Calculated properties

formula	space group	method	result
orthorhombic InMoO₄	Cmmm	r2SCAN+U	S_vib at 50 K 6.6 J/(mol K); S_vib at 100 K 26.4 J/(mol K); S_vib at 200 K 72.6 J/(mol K); S_vib at 298 K 113.4 J/(mol K); S_vib at 600 K 202.8 J/(mol K); S_vib at 1000 K 275.4 J/(mol K)
hexagonal TiZnGa	P6₃/mmc	PBEsol+DMFT	electronic heat capacity coefficient 3.657 mJ/(mol K²)